Simulation summary

Compound, Symmetry, Theory, Remark, Result
VRuF6, No. 148, r2SCAN+rVV10, -, net magnetic moment 1.00 μB per formula unit
Gd6CoSi3, Immm, r2SCAN meta-GGA, -, total magnetic moment 46.38 μB/formula unit
Ca3Zr4As3, No. 63, r2SCAN meta-GGA, -, total magnetic moment per formula unit 0.00 Bohr magnetons
NbCo2Al4, No. 166, r2SCAN meta-GGA, -, net moment per formula unit 0.00 μB
CeY11Co35GaB24, No. 38, r2SCAN meta-GGA, the magnetic order is undecided, total spin moment 0.87 μB per formula unit
Cr2Ni2AgAu3, No. 69, r2SCAN+rVV10, another spin order may be lower, magnetic moment 8.46 μB/formula unit
STAS (Sr3Al3TaSi2O14), -, r2SCANh, -, magnetic moment 0.00 μB/formula unit
Ti6VIr5, No. 65, r2SCAN meta-GGA, -, total magnetic moment per formula unit 0.00 Bohr magnetons
Tl2HgSnTe4, No. 21, r2SCAN+rVV10, -, total spin moment 0.00 μB per formula unit
MgSc2Co, P4/mmm, HISS, -, total spin moment per formula unit 1.10 μB
Mn3Al4Ge2, No. 43, r2SCAN meta-GGA, -, total magnetic moment 0.00 μB per formula unit
Ba2CoMnO5, No. 123, LDA+U, another spin order may be lower, magnetic moment 7.38 μB per formula unit
CoPtCu, No. 12, GGA-PBEsol, another spin order may be lower, total spin moment 1.89 μB per formula unit
L10 CoPt, P4/mmm, GGA-PBEsol, -, magnetic moment 2.20 μB per formula unit
Fe3Al, No. 223, DFT-LDA, -, total magnetic moment per formula unit 5.69 μB
WCrFeAl, No. 216, GGA-PBEsol, -, net moment per formula unit 0.96 μB
Ca2CuNiN2, No. 47, r2SCAN meta-GGA, -, total spin moment 0.00 μB/formula unit
Li4PaSe4, No. 12, r2SCAN meta-GGA, -, magnetic moment 0.00 μB/formula unit
Pt3Co5Pd2, No. 156, GGA-PBEsol, another spin order may be lower, magnetic moment 10.7 μB/formula unit
BaYGa, No. 129, r2SCAN meta-GGA, -, total magnetic moment 0.00 μB per formula unit
CrTiMoO6, P42nm, r2SCAN+U, -, magnetic moment 4.00 μB/formula unit
Ti6C4As, Cmcm, r2SCAN meta-GGA, -, total magnetic moment per formula unit 0.00 μB
Mn3F8, No. 14, r2SCAN+U+rVV10, -, magnetic moment 13.00 μB/formula unit
VO(AsO4), P4/n, r2SCAN+rVV10, -, magnetic moment 0.00 μB/formula unit